First-principles data

Calculations on wolframite-type MgWO₄ with revPBE yield an electronic contribution to the dielectric constant of 4.26. With r²SCAN, we obtain for orthorhombic KZnPO₄ (Pna2₁) (remark: has imaginary modes) an electronic contribution to the dielectric constant of 2.49, a n of 1.58, a birefringence δ of 0.036, a below-gap reflectance of 0.050, an electronic polarizability of 8.05 Å³ per formula unit and a largest ωLO among the polar modes of 1179 cm^-1.